DFT (r2SCAN) gives Sr2Au4In2Al (I4/mmm) a reflectivity (450 nm) of 58 %, a reflectivity (550 nm) of 63 %, a reflectivity (633 nm) of 72 % and a reflectivity (650 nm) of 72 %.